Computed values

Calculations on Y₆Ru₂Al [Immm] with r2SCAN yield a real part of the dielectric function at 633 nm of -1.3 and an imaginary relative permittivity (2nk) at 633 nm of 21. With r2SCAN+rVV10, we obtain for ordered CuAlSe₁.₅S₀.₅ [C2] a K0 of 79 GPa. With r2SCAN and r2SCAN+rVV10, we obtain for BaAu2SnSeS3 [P1] an index of refraction (polarization at polar angle 51° from z, azimuth −32° from x) of 2.398, an index of refraction (polarization at polar angle 89° from z, azimuth 58° from x) of 2.539 and an index of refraction (polarization at polar angle 39° from z, azimuth 149° from x) of 2.744. With r2SCAN, we obtain for CuCrHfS4 [Cm] (at 600 K) an upper cut-off frequency enclosing 50% of the integrated spectral thermal conductivity κ(ω) of 35 cm-1 and an upper cut-off frequency enclosing 90% of the integrated spectral thermal conductivity κ(ω) of 120 cm-1.